DFT results

[r2SCAN+rVV10] Ac₂I₂MgN₂ [#139]: volume = 25.4 Å³/atom
[HSE12+SOC] AsAu₂PSr₂ [#187]: volume = 23.8 Å³/atom
[PET-OMAD-S (machine-learned potential)] Cd₃Zn₂Se₅ (cadmium zinc selenide) [#119]: volume = 25.7 Å³/atom
[r²SCAN] Mg₆NPSb₂ [#225]: volume = 19.3 Å³/atom
[HSE06] CaZn2Si2 [I4/mmm]: volume = 18.3 Å³/atom
[HISS] intermetallic CoNi₃Cu₂Sn₂ [#69], at 3 GPa: volume = 12.5 Å³/atom
[r²SCAN] Ti₁₃S₂₄ (titanium sulfide) [#2]: volume = 19.3 Å³/atom
[r2SCAN+rVV10] Na₃NpSn₂Te₆ (sodium neptunium tin telluride) [#12]: volume = 31.5 Å³/atom